First-principles data

## sodium osmium phosphide NaOs₂P₂ [I4/mmm]
r²SCAN results
unit-cell volume: 156.2 Å³
number of formula units Z: 2

## cesium sodium titanium oxide CsNaTiO₃ [Cmcm]
r²SCAN+rVV10 results
unit-cell volume: 371.5 Å³
number of formula units Z: 4
volume per atom: 15.48 Å³

## Sr(IO₃)₂·H₂O [C2/c]
r²SCAN results
unit-cell volume: 667.2 Å³
number of formula units Z: 4

## CuNiF8 [C2/m]
r²SCAN results
unit-cell volume (Z = 2): 228.2 Å³